First-principles data

r²SCAN gives Heusler Ni2ZnGe an unscreened Drude plasma energy of 6.96 eV, a position of the lowest plasmon resonance of 19.20 eV, a solar absorptivity of the opaque material of 41 %, a T_vis of a 10 nm film of 34 % and an avg. Im ε_inter for λ from 800 to 2500 nm of 3.9.
r²SCAN predicts that a Cr2AlB2 MAB phase(110) slab (Cr termination above B) has a μ_loc (topmost Cr atoms) of 2.43 μB.
r²SCAN gives Sc2CuSi2 (C2/m) a scandium 3d occupation number per atom of 2.0, an occupied Sc 3d band centre relative to E_F of -2.00 eV, a copper 3d occupation number per atom of 9.7, an occupied Cu 3d band centre relative to E_F of -4.03 eV, a silicon 3p occupation number per atom of 3.3 and an occupied Si 3p band centre relative to E_F of -3.30 eV.
PET-OMat-S (machine-learned potential) gives LaRuGeN (P4/nmm) a Voigt–Reuss–Hill shear modulus of 55.52 GPa, a Young's modulus (Voigt–Reuss–Hill average) of 146.0 GPa, a C11 of 184.0 GPa, a C12 of 74.43 GPa, a C13 of 109.7 GPa and a C33 of 266.9 GPa.
HSE06 predicts that K2Cd2OSe2 (C2/m) has a calculated E_g^dir of 2.301 eV.
r²SCAN gives La2PrNdO4Se3 (Amm2) a V_zz(La) of 8.84 ×10²¹ V/m², a lanthanum electric field gradient (EFG) asymmetry parameter of 0.09, an absolute value of the nuclear quadrupole coupling constant of lanthanum of 44.0 MHz and a highest NQR transition frequency for La of 9.43 MHz.
r²SCAN gives CrFeAl2 (Fm-3m) a CIELAB lightness L* of 71, an a* (CIELAB colour) of -4, a b* (CIELAB color) of -3 and a C* value in CIELAB color space of 5.
HSE06 gives Na3Ag2AuCl6 (C2/m) an E_form of -1.20 eV atom⁻¹.
r²SCAN with HSE06 band edges gives a substitutional K impurity at the Ba site in BaGa(BO3)F2 (P6_3/m) (remark: further charges may be stable) a ZPL energy for electron capture by the 0 charge state of 5.67 eV, a Franck–Condon shift for electron capture at charge 0 of 1.51 eV, a mean energy of the phonons coupled to electron capture by a center of charge 0 of 80 meV, a HR factor S, lower limit (e⁻ capture, charge state 0) of 18.9, a classical barrier for nonradiative electron capture in the 0 charge state of 2.86 eV and a PL peak position for radiative electron capture by the 0 charge state of 4.16 eV.
LDA gives BaTaO3 (Pm-3m) a mean density of states in a window of roughly ±0.4 eV centred on E_F of 0.216 states/eV per atom.
r²SCAN gives ZrNbGeC (P-3m1) a worst-axis resistivity scaling figure of merit ρ_0 × λ of 27.1 ×10⁻¹⁶ Ω m².
r²SCAN+rVV10 predicts that SnSe (Fmm2) has a Re ε_r at 633 nm wavelength of 20 and an imaginary relative permittivity (2nk) at 633 nm of 26.
r²SCAN+rVV10 predicts that the W (111)–ML SnSe interface (remark: the sheet didn't stay whole) has a rigid work of separation of 4.013 J/m2, an interlayer distance of 1.707 angstrom, a WF of the contact of 4.227 eV and a sheet-induced vacuum level shift of 0.294 eV.
r²SCAN+rVV10 gives Ba2AlSbTe5 (Pnma) a calculated band gap of 1.72 eV.
mBEEF gives RbNaZnSe2 (I-4m2) a calculated band gap of 2.06 eV.
r²SCAN predicts that BaRhGe3 (I4mm) has a one-dimensional rms displacement of Ba atoms at 0 K of 0.036 angstrom, a one-dimensional rms displacement of Rh atoms at 0 K of 0.036 angstrom and a one-dimensional rms displacement of Ge atoms at 0 K of 0.044 angstrom.